Computed values

| Formula | Space group | Theory | Remark | Total magnetic moment [μB/formula unit] |
|---|---|---|---|---|
| tetragonal Bi2OS2 | P4/nmm, No. 129 | r²SCAN+rVV10 | - | 0.00 |
| monoclinic CrMnB8 | C2/m, No. 12 | r2SCAN | another spin order may be lower | 0.71 |
| orthorhombic Nb2Mo4GaSb | Pmmm, No. 47 | r2SCAN | - | 0.00 |
| tetragonal MgTiH4 | P4/mmm, No. 123 | r2SCAN | - | 0.00 |
| tetragonal CsCdSb | I4_1md, No. 109 | HSEsol | - | 0.00 |
| triclinic Y23CuAl8O48 | P1, No. 1 | r2SCAN | - | 0.00 |
| tetragonal BeB2CN4 | I-4, No. 82 | PBE | - | 0.00 |
| cubic MnRhAs | F-43m, No. 216 | PBE | - | 3.05 |
| triclinic Ge12Si12O47Te | P1, No. 1 | r2SCAN | - | 0.00 |
| tetragonal LiPrAs | P4/nmm, No. 129 | r2SCAN | 4f moments left out | 0.00 |
| monoclinic CuNiO2 | C2, No. 5 | r²SCAN+U | - | 0.00 |
| hexagonal Ca2Zn6Ge3 | P-62m, No. 189 | r2SCAN | - | 0.00 |
| rhombohedral RhBO3 | R-3c, No. 167 | r2SCAN | - | 0.00 |
| monoclinic TaSi | Cm, No. 8 | r2SCAN | - | 0.00 |
| rhombohedral Mo4CoGaSe2S6 | R3m, No. 160 | HSE06 | another spin order may be lower | 2.00 |
| monoclinic Mn5Ge3Br16 | Cm, No. 8 | r²SCAN+U+rVV10 | - | 5.00 |
| trigonal Cs4Pd7H4 | P-3m1, No. 164 | r2SCAN | - | 0.00 |
| CoNi2Zn | P4/mmm | AM05 | other calculations of this phase find no net moment | 2.39 |
| tetragonal MoPd7 | I4/mmm, No. 139 | revTPSS | - | 0.00 |
| orthorhombic BaSr2Te4 | Immm, No. 71 | r²SCAN+rVV10 | - | 0.00 |
| triclinic NiGa2Se4 | P1, No. 1 | r2SCAN | - | 0.00 |
| FeSi | P21/c | MS2 | other calculations of this phase find no net moment | 0.90 |
| orthorhombic NaClO4 | Cmcm | vdW-DF-cx | - | 0.00 |
| VTiO4 | Cmmm | PBEsol | - | 1.00 |